Task: estimate the HSE06 hybrid DFT result for AgPbBr3 (Pm).
Answer: volume of the conventional unit cell 190.0 Å³ and number of formula units Z 1

Q: What does r²SCAN+rVV10 give for tetragonal Cu2HgSiTe4 (I-4, #82)?
A: The unit cell volume (Z = 2) is 442.1 Å³.

Q: What does r²SCAN+rVV10 give for tetragonal CaPb4Se5 (P4/nmm, #129)?
A: The unit cell volume is 568.2 Å³ and the number of formula units Z is 2.

Q: What does DFT (PBEsol) give for tetragonal Co4MgIn3 (P4/mmm, #123)?
A: The cell volume (8 atoms) is 113.6 Å³ and the volume per atom is 14.20 Å³.

Q: What does DFT (PBEsol) give for Al6As5Sb (P3m1)?
A: The volume of the conventional unit cell is 286.0 Å³ and the number of formula units Z is 1.

Task: estimate the PET-MAD-S 1.6 (machine-learned potential) result for monoclinic Al6NP3As2 (Pm, #6).
Answer: cell volume (Z = 1) 231.0 Å³

Q: What does DFT (PBEsol) give for K2ZnO2 (I4/mmm)?
A: The unit-cell volume is 198.5 Å³, the number of atoms in the cell is 10 and the volume per atom is 19.85 Å³.

Task: estimate the PET-OMAD-S (machine-learned potential) result for hexagonal MoPb2 (P6222, #180).
Answer: unit cell volume 195.6 Å³, number of atoms in the cell 9 and volume per atom 21.73 Å³